Computed values

With r²SCAN, we obtain for Ca4 Ge1 In1 [#15] an imaginary dielectric function ε_2 (interband only) at 0.5 eV of 19, an imaginary dielectric function ε_2 (interband only) at 0.75 eV of 39, an imaginary dielectric function ε_2 (interband only) at 1 eV of 31, an imaginary dielectric function ε_2 (interband only) at 1.25 eV of 26, an imaginary dielectric function ε_2 (interband only) at 1.5 eV of 22 and an imaginary dielectric function ε_2 (interband only) at 2 eV of 13. Calculations on a (001)-oriented surface of Ca1 Co1 N3 [#12] (N-terminated, with N beneath, from the bulk band edges) with r²SCAN yield a valence band maximum below the vacuum level of 4.7 eV. With r2SCAN+rVV10, we obtain for a-Ta₁₃.₈Ti₆.₂W₄.₇Zr₄.₇O₇₀.₅ (remark: a learned potential made the glass) a density ρ of 6.435 g/cm^3, a Young modulus of 97.759 GPa, a ⟨CN_cation⟩ of 5.732, an avg. bond length of 1.977 Å and a formation energy of -3.004 eV per atom. Calculations on Na1 Nb1 S2 [#194] (temperature: 300, grain: 20, mass of: Na, mass: 63.5) with Boltzmann equation in r2SCAN, with Na's mass set to 63.5 yield a mean phonon thermal conductivity κ_ph for 20 nm grains at 300 K from the Boltzmann transport equation with r2SCAN force constants and an altered mass for one atomic species of 4.62 W m⁻¹ K⁻¹. Calculations on Ca1 Y1 Zn10 [#47] with r2SCAN, quasi-harmonic to first order yield a direction-averaged linear expansion coefficient α_L(300 K) computed with the r2SCAN functional of 18.7 ppm/°C, an average Grüneisen parameter at 300 K (r2SCAN) of 1.86 and a thermal pressure coefficient αK_T at 300 K calculated with r²SCAN of 4.42 MPa/K. With r2SCAN+rVV10, we obtain for B2 VTc(110)/orthorhombic Si2CN4(100) (remark: this method failed a lab check: work of separation) a work of separation per unit area of 2.33 J/m^2. With r²SCAN, we obtain for In1 Ta7 [#65] an electronic density of states N(E_F) with SO coupling of 0.75 per eV per atom. Calculations on Ga1 In1 La1 Sn1 [#47] with HSE yield a mean density of states in a window of roughly ±0.2 eV centred on E_F of 0.377 states/eV per atom. With GGA-PBEsol, we obtain for a neutral Na-on-Zr antisite (Na_Zr) in Cu1 F11 Na1 Zr2 [#2] (30-atom cell, from the pure elements) a formation enthalpy of 13.0 eV. With r²SCAN, we obtain for the 119Sn Mössbauer spectrum of ZnSnP2O7 [P-1] a tin isomer shift referenced to SnO2 or CaSnO3 of 3.77 mm/s, a QS(Sn) of 1.55 mm/s, a V_zz at the Sn nucleus of -17.7 ×10²¹ V/m² and an EFG asymmetry (Sn) of 0.60. With r2SCAN+rVV10 shifted to the HSE06 gap, we obtain for Ba2BeNpS5 [Cmc21] a long-wavelength refractive index of 2.28, an optical permittivity ε_opt of 5.21, a real refractive index (589 nm) of 2.40, a Δn(λ → ∞) of 0.119, a birefringence value (Δn) at λ = 589 nm of 0.150 and a photon energy hν at the 1 per micron onset of direct absorption of 2.66 eV. With r²SCAN, we obtain for In5 Mg7 [#12] an imaginary dielectric function ε_2 (interband only) at 3 eV of 4.7 and an imaginary dielectric function ε_2 (interband only) at 5 eV of 0.90. With r²SCAN, we obtain for the (100) surface of zircon-type ScAsO4 [I41/amd] a valence band maximum below the vacuum level of 8.0 eV. Calculations on Co1 Cu1 S4 Sn1 [#74] with r2SCAN shifted to the HSE06 gap yield a calculated E_onset − E_g of 0.10 eV, a photon energy hν at the 10 per micron onset of direct absorption of 1.74 eV, a coefficient of direct absorption for 589 nm light of 27 per μm and a maximum theoretical PV efficiency for a 0.5-micrometer-thick absorber (direct absorption only) of 29.7 %. Calculations on Ac1 K1 Po2 [#166] with r2SCAN+rVV10 yield a m_h* (ab plane) of 0.62 m0 and a hole effective mass along the c axis of 1.7 m0. With r²SCAN, we obtain for Co5 In6 [#71] a formation energy from the elements of 0.1 eV per atom. Calculations on a random alloy of Gd0.75La1.25Sn2O7 [Fd-3m] with r²SCAN yield an average Gd–O bond length of 2.48 Å and an average La–O bond length of 2.55 Å. With BEEF-vdW, we obtain for titanium monoselenide (TiSe) [#187] a lowest zone-centre optic mode frequency (negative when imaginary) of 251.4 cm^-1. Calculations on Ag1 Cl3 F3 Te1 [#42] with PET-MAD-S 1.6 (machine-learned potential) yield a highest Gamma-point phonon wavenumber of the calculated cell of 470.6 cm^-1. Calculations on Sr2PdZn2 [C2/m] with r²SCAN yield a CIE L* of 82, a CIE a* of -3, a yellowness (b*) of 3 and a CIELAB chroma C* of 4. Calculations on Ga1 S3 Sc1 [#62] with r²SCAN yield a V_zz at the Sc nucleus of 1.37 ×10²¹ V/m², an EFG asymmetry (Sc) of 0.20, an absolute value of eQV_zz/h at the scandium nucleus of 7.30 MHz, a highest NQR transition frequency for Sc of 1.56 MHz, a V_zz at the Ga nucleus of 1.44 ×10²¹ V/m² and an EFG asymmetry (Ga) of 0.89. With r²SCAN, we obtain for cristobalite-type boron phosphate (remark: signs depend on the cell's orientation) a linear electrooptic coefficient r63 (ionic term) of -0.06 pm/V, a linear electrooptic coefficient r41 (ionic term) of -0.07 pm/V, a linear electrooptic coefficient r13 (ionic term) of -0.35 pm/V and a linear electrooptic coefficient r51 (ionic term) of -0.23 pm/V. Calculations on Ge1 Mn3 N1 [#63] with r²SCAN yield an electron occupation of the 2p subshell per nitrogen atom of 4.4 and a centre of gravity of the occupied N 2p states with respect to the Fermi energy of -5.27 eV. With r²SCAN, we obtain for NbRh5Zn2 [I4/mmm] a DOS at E_F of 0.53 per eV per atom.